DFT results

LiFe2Si (space group Fm-3m) / mBEEF / unit cell volume: 163.4 Å³ / number of formula units Z: 4
B5Al3P5As3 (space group P3m1) / r²SCAN / unit cell volume: 249.3 Å³ / number of formula units Z: 1
Mn3Ta2O8 (space group I41/a) / PBE / unit cell volume: 1278 Å³ / number of formula units Z: 8
Ca2Ga4SnGe (space group Cmmm) / vdW-DF2 / unit cell volume: 397.6 Å³ / number of formula units Z: 2